DFT results

Crystal; Space group; System; Method; Filled surface-state level above E_v [eV]; Isotropic surface stress f (tensile positive) [N/m]
orthorhombic potassium trisulfide; Cmc21, no. 36; (010)-oriented surface, top layer S, then 2 S; r2SCAN+rVV10; 0.52; 0.1
orthorhombic hafnium tin oxide (HfSnO4); Cmmm, no. 65; (010)-oriented surface, top layer O, then HfSnO2; r²SCAN; 0.84; 1.0